crystal, symmetry, functional, result
Zn3Nb2Y4C3, "C2/c, no. 15", DFT (r2SCAN), ΔE_hull 65 meV per atom; atomization energy per atom 5.17 eV atom⁻¹; total DOS at the Fermi energy 0.50 per eV per atom; unrenormalised electronic heat capacity coefficient 14.0 mJ/(mol K²); ρ_calc 5.87 g/cc
Pt2Rh9Ni, "P4/mmm, no. 123", DFT (r2SCAN), ΔE_hull 33 meV per atom; atomization energy per atom 5.41 eV atom⁻¹; total DOS at the Fermi energy 1.22 per eV per atom; unrenormalised electronic heat capacity coefficient 34.3 mJ/(mol K²); ρ_calc 13.79 g/cc; formation energy E_f calculated with spin–orbit coupling (SOC) -0.002 eV atom⁻¹
AgCe2O2Se2, "P-4m2, no. 115", DFT (r2SCAN), ΔE_hull 0.0 meV per atom; atomization energy per atom 5.58 eV atom⁻¹; total DOS at the Fermi energy 0.90 per eV per atom; unrenormalised electronic heat capacity coefficient 14.91 mJ/(mol K²); ρ_calc 6.85 g/cc
L12 AuPd3, "Pm-3m, no. 221", PBEsol+DMFT, γ 16.160 mJ/(mol K²)